First-principles data

WRu4Al3 (space group I4/mmm); DFT (PBEsol); density of states within about 0.2 eV of the Fermi energy 0.342 states/eV per atom; polycrystalline shear modulus in the Voigt-Reuss-Hill approximation 130.7 GPa; modulus of elasticity (Hill average) 334.1 GPa; C11 431.8 GPa; C12 161.0 GPa; C13 163.3 GPa
Hf (0001) [P6₃/mmc]/Bi₂Te₃ (0001) [R3̄m] stack; r2SCAN+rVV10 (remark: this method failed a lab check: work of separation); work of separation W_sep 2.15 J m-2
IGZO (InGaZnO₄) (space group P2/m), complex formed by W at the In position and Sn at the In position, an ordered alloy; HSE06 hybrid DFT; binding energy for Fermi level at the conduction band minimum (positive if bound) -0.37 eV; binding energy for neutral defects (positive if bound) -0.37 eV
Sn₈AgCa₂ (space group P4/mmm); r2SCAN meta-GGA; theoretical band gap 0.00 eV